Simulation summary

## TiH$_2$ in P4$_2$/mnm, no. 136
r2SCAN meta-GGA results
conventional cell volume: 48.98 Å³
number of formula units Z: 2

## h-ScN
DFT (PBEsol) results
volume of the conventional unit cell: 52.56 Å³
number of atoms in the cell: 4
volume per atom: 13.14 Å³

## Fe$_2$ZrSi$_2$ in I4/mmm, no. 139
DFT (PBEsol) results
cell volume V: 134.2 Å³
number of formula units Z: 2

## Hg$_2$CrGe$_2$ in Imm2, no. 44
PET-OMat-S (machine-learned potential) results
volume of the unit cell: 229.4 Å³
number of atoms in the cell: 10

## AgGaSiSe$_4$ in I$\bar{4}$, no. 82
r2SCAN meta-GGA results
cell volume: 347.5 Å³
number of atoms in the cell: 14

## Ga$_6$NP$_3$As$_2$ in Pm, no. 6
PET-OMAD-S (machine-learned potential) results
unit cell volume (12 atoms): 230.0 Å³
volume per atom: 19.17 Å³

## Na$_2$CoAlO$_4$ in Pc, no. 7
r2SCAN meta-GGA results
volume of the unit cell (16 atoms): 205.3 Å³
volume per atom: 12.83 Å³

## AlB$_3$N$_4$ in P$\bar{4}$m2, no. 115
CHGNet 0.3.0 (machine-learned potential) results
cell volume V (8 atoms): 55.60 Å³

## ZnMoO$_4$ in P2/c, no. 13
r2SCAN meta-GGA results
unit-cell volume (12 atoms): 130.8 Å³
volume per atom: 10.90 Å³

## HfIrIn$_5$ in P4/mmm, no. 123
vdW-DF-C09 results
unit cell volume (Z = 1): 151.2 Å³
volume per atom: 21.60 Å³

## As$_7$P$_5$Te$_{12}$ in Cm, no. 8
SevenNet-0+D3(BJ) (machine-learned potential) results
remark: doubtful: it relaxed to a cell whose proportions differ from the given one's by over 8%
unit cell volume: 1240 Å³
number of formula units Z: 2
volume per atom: 25.83 Å³

## Cs$_2$HfBr$_4$I$_2$ in I4/mmm, no. 139
rSCAN results
unit cell volume (18 atoms): 719.2 Å³
volume per atom: 39.96 Å³